Simulation summary

1. BaMg5Au2 [Immm]: r2SCAN meta-GGA energy above hull 3 meV/atom, cohesive energy 2.64 eV/atom, states at Fermi level 0.57 per eV per atom, unenhanced Sommerfeld coefficient 10.72 mJ/(mol K²), density 5.46 g/cm³, formation energy with spin-orbit coupling -0.474 eV/atom